Calculated properties

Sr3PdBi2 [#62], partner: sapphire(0001) by a learned potential, on a structure that it relaxed and DFT didn't -> work of adhesion to sapphire(0001) by a learned potential, on a structure that it relaxed and DFT didn't 1.11 J/m², wetting ratio with sapphire(0001) by a learned potential, on a structure that it relaxed and DFT didn't 0.71, energy of the interface with sapphire(0001) by a learned potential, on a structure that it relaxed and DFT didn't 1.64 J/m²